r2SCAN predicts that AgZnPdF6 (C2/c) (300 K) has a phonon thermal conductivity (κph) of 1.4 W/m·K, a lattice thermal conductivity κ_pure of isotopically pure material of 1.4 W/m·K, a lattice contribution to the thermal conductivity with 100 nm grains of 1.3 W/m·K, a phononic thermal diffusivity of 0.54 mm²/s, an isochoric heat capacity per unit volume of 2.59 MJ/(m³ K) and a mode-heat-capacity-weighted average anharmonic linewidth as a percentage of frequency of 5.6. r2SCAN predicts that Bi2Si3O9 (P63/m) (300 K) has a phonon thermal conductivity (κph) of 2.7 W/m·K, a lattice thermal conductivity κ_pure of isotopically pure material of 2.7 W/m·K, a lattice contribution to the thermal conductivity with 100 nm grains of 1.8 W/m·K, a phononic thermal diffusivity of 1.3 mm²/s, an isochoric heat capacity per unit volume of 2.04 MJ/(m³ K) and a mode-heat-capacity-weighted average anharmonic linewidth as a percentage of frequency of 2.3. r2SCAN gives Dy(SeO3)Cl (Pnma) (600 K) an a-axis phonon thermal conductivity κph of 0.64 W/m·K, a κ_lat (b axis) of 1.8 W/m·K and a c-axis lattice thermal conductivity of 1.1 W/m·K. r2SCAN+U gives O3-LiCrO2 (600 K) an a-axis phonon thermal conductivity κph of 8.2 W/m·K, a κ_lat (b axis) of 8.2 W/m·K and a c-axis lattice thermal conductivity of 2.7 W/m·K.